Calculated properties

Crystal; Symmetry; Case; Functional; Result
Nb2MoAl9; Fmmm; -; DFT-r2SCAN; volume 15 A^3/atom
VW2; I4/mmm; on the lattice of VMn2; LDA+SOC; electronic density of states near the Fermi level (within about 0.2 eV) 0.400 states/eV per atom